Formula & Symmetry & Theory & Remark & Result \\
\hline
Ga4As3N & Pm-3m & DFT (r2SCAN) & - & unit cell volume 134.9 Å³; number of formula units Z 1 \\
magnesium germanium nitride (MgGeN2) & R-3m, rhombohedral & LAK & - & unit cell volume (hexagonal axes) 114.1 Å³; number of atoms in the cell 12; volume per atom 9.508 Å³ \\
LiZn3Sc8Ni4 & I4/mmm & DFT-PBEsol & - & unit cell volume (32 atoms) 536.0 Å³ \\
Zr2TaBi & P4/mmm, tetragonal & DFT-PBEsol & - & unit cell volume 85.10 Å³; number of formula units Z 1 \\
Sc2Pd4ZnIn & C2, monoclinic & DFT-PBEsol & - & unit cell volume (48 atoms) 781.2 Å³; volume per atom 16.28 Å³ \\
Hf3V3BeGe2 & P-62m, hexagonal & DFT-PBEsol & - & unit cell volume 140.5 Å³; number of formula units Z 1 \\
SrP2 & P21/c, monoclinic & DFT (r2SCAN) & - & unit cell volume 441.2 Å³; number of formula units Z 6 \\
LiNiCrO4 & Imma & DFT (r2SCAN) & - & unit cell volume 266.6 Å³; number of formula units Z 4 \\
Mg3HfTi2Pd6 & Cmmm, orthorhombic & MACE-MPA-0 (machine-learned potential) & - & unit cell volume 400.5 Å³; number of atoms in the cell 24 \\
rubidium tellurite (Rb2TeO3) & P321, trigonal & HISS & - & unit cell volume (Z = 2) 275.4 Å³ \\
15R-zinc sulfide & - & DFT-PBEsol & - & unit cell volume (hexagonal axes, Z = 15) 575.5 Å³; volume per atom 19.18 Å³ \\
Cd5HgTe6 & P3m1, trigonal & PET-OMat-S (machine-learned potential) & - & unit cell volume 437.7 Å³; number of atoms in the cell 12 \\
Ti4Ir2Si3Ge & Amm2, orthorhombic & DFT-PBEsol & - & unit cell volume 291.9 Å³; number of formula units Z 2 \\
YCu2ScTeSe3 & Pm, monoclinic & hybrid DFT (HSE06) & - & unit cell volume 384.8 Å³; number of atoms in the cell 16 \\
PrGa2 & P6/mmm, hexagonal & DFT-PBE & - & unit cell volume (3 atoms) 69.60 Å³ \\
C28H32Cl2MnN8O2 & P-1, triclinic & r²SCAN+rVV10 & - & unit cell volume (73 atoms) 708.8 Å³ \\
HgTl4P4Te & R3m, rhombohedral & MACE-MPA-0 (machine-learned potential) & - & unit cell volume (hexagonal axes) 882.1 Å³; number of formula units Z 3 \\
niobium diboride (NbB2) & Pmmn, orthorhombic & MACE-MPA-0 (machine-learned potential) & - & unit cell volume 62.48 Å³; number of formula units Z 2 \\
AgOF & C2/m & DFT (r2SCAN) & - & unit cell volume 172.1 Å³; number of formula units Z 4 \\
SrAuIn3 & I4mm, tetragonal & DFT (r2SCAN) & - & unit cell volume (Z = 2) 264.5 Å³ \\
Pb3Zn2Se5 & C2/m, monoclinic & DFT (r2SCAN) & - & unit cell volume 563.1 Å³; number of atoms in the cell 20; volume per atom 28.15 Å³ \\
vanadium pentoxide (V2O5) & Cm, monoclinic & DFT (r2SCAN) & - & unit cell volume 507.3 Å³; number of formula units Z 6 \\
Rh3Ni2Pt2 & Cmcm, orthorhombic & DFT (r2SCAN) & doubtful & unit cell volume (28 atoms) 377.9 Å³ \\
Mg3CdTe4 & P-4m2, tetragonal & r²SCAN+rVV10 & - & unit cell volume 269.4 Å³; number of formula units Z 1 \\